Crystal, Symmetry, System, Method, Remark, Result
Ti4AsPN2, P-6m2, -, r²SCAN, -, Vzz(As) -7.69 ×10²¹ V/m²; (Vxx − Vyy)/Vzz at the As site 0.00; size of the As NMR quadrupolar coupling CQ 57.8 MHz; highest pure quadrupole resonance frequency of arsenic 28.9 MHz; Vzz(P) -2.54 ×10²¹ V/m²; (Vxx − Vyy)/Vzz at the P site 0.00
MnAl2Te4 (manganese aluminum telluride), I-42m, -, r2SCAN+rVV10, -, rate of change of the band gap with pressure -66.6 meV/GPa; calculated volumetric deformation potential of the energy gap 2.28 eV; calculated V(∂Eg^dir/∂V) -0.79 eV; fractional change in magnetic moment per fractional change in volume 0.06; bulk modulus 34.2 GPa
Sc4AuZn3 intermetallic, P4/mmm, -, r²SCAN, -, K0 89 GPa
Eu2IrGa3 intermetallic, P6_3/mmc, 193Ir Mössbauer spectrum, r²SCAN, -, Ir isomer shift δ (vs. Ir metal) 0.09 mm/s
Ta4SnB3 (tantalum tin boride), P6_3/mmc, -, r²SCAN, -, calculated band gap 0.00 eV
CaIrSn2, Cmcm, -, PBEsol+SOC, -, "a-axis plasma energy 4.4 eV; plasma frequency along the b axis 3.1 eV; ħω_p,c 3.3 eV"
NaNdSiS4, P21/m, -, r²SCAN, 4f levels left out, hull distance 0.0 meV per atom; crystallographic density Dx 3.28 g/cm³
Zr2MnZn3 intermetallic, R-3m, -, GGA-PBEsol, -, lattice parameter a 5.095 Å; unit-cell edge length c 12.61 Å; crystallographic density Dx 7.617 g/cm³; mean nearest-neighbour (NN) spacing 2.691 Å
Ti3PO, Cmcm, -, r²SCAN, -, average QTAIM atomic volume of Ti 10.8 Å3; average QTAIM atomic volume of P 20.3 Å3; average QTAIM atomic volume of O 10.2 Å3
Zr3Ir, I-42m, -, r²SCAN, -, elastic stiffness constant C11 163 GPa; elastic stiffness constant C12 137 GPa; elastic stiffness constant C13 92.9 GPa; elastic stiffness constant C33 171 GPa; elastic stiffness constant C44 39.1 GPa; elastic stiffness constant C66 17.8 GPa
YSc2MgZn4 intermetallic, R-3m, -, r²SCAN, -, 4d-projected local density of states at the Fermi level per eV per yttrium atom 1.30; 3d-projected local density of states at the Fermi level per eV per scandium atom 1.14; 3d-projected local density of states at the Fermi level per eV per zinc atom 0.014
ScTiS (scandium titanium sulfide), P4/nmm, -, GGA-PBEsol, without LO-TO splitting, highest Γ-point phonon frequency 350 cm⁻¹